Simulation summary

Na3PaSe4 [Cmmm] was studied in r2SCAN+rVV10, where its density-of-states mass of conduction electrons equals 11 m_0, its conduction band effective density of states N_c at 300 K equals 9.5e+20 cm⁻³, its energy offset of the second conduction band from the first equals 0.05 eV, its hole effective mass equals 2.7 m_0, its m_dh* equals 5.3 m_0 and its effective density of states in the valence band at 300 K equals 3.1e+20 cm⁻³.
Within r2SCAN+rVV10, Na₂LiLaCl₆ [R3, no. 146] is found to have a minimum Li–Cl interatomic distance of 2.56 Å, a minimum Na–Cl interatomic distance of 2.70 Å and a minimum La–Cl interatomic distance of 2.76 Å.